strontium manganese hafnium oxide (SrMnHf₇O₁₆) (#1) by PBE0 -> volume of the unit cell (Z = 1) 308.0 Å³, volume per atom 12.32 Å³